DFT results

1. Hf6CuIn2 in P-62m, No. 189: r²SCAN real permittivity ε′ at 633 nm 1.6, imaginary relative permittivity (2nk) at 633 nm 25